Simulation summary

* La6Mg2CO (Fm-3m): r²SCAN cell volume 1136 Å³, number of formula units Z 4
* Li2AuCl3 (R-3m): r²SCAN+rVV10 cell volume (hexagonal axes) 344.9 Å³, number of formula units Z 3
* Li2EuO2 (P-3m1): r²SCAN cell volume 57.75 Å³, number of atoms in the cell 5
* ZnGaSnAs3 (P222_1): r²SCAN+rVV10 cell volume 579.4 Å³, number of atoms in the cell 24, volume per atom 24.14 Å³
* ScPO4 (P2/c): r²SCAN cell volume 111.8 Å³, number of atoms in the cell 12
* Zr5PdSn3 (P6_3/mcm): r²SCAN cell volume 387.2 Å³, number of atoms in the cell 18, volume per atom 21.51 Å³
* Se (Pbam): rev-vdW-DF2 cell volume (4 atoms) 92.23 Å³, volume per atom 23.06 Å³
* Mg4P2O (I4/mmm): MS-PBEl cell volume (14 atoms) 220.7 Å³